BaAgAuGa₂ in Imm2; r²SCAN; volumetric mass density: 8.323 g/cm^3; average nearest-neighbour interatomic distance: 2.795 Å; cell parameter a: 4.653 Å; unit cell dimension b: 4.676 Å; unit-cell parameter c: 10.67 Å; average distance from the Ag site to its 4 nearest neighbors: 2.705 Å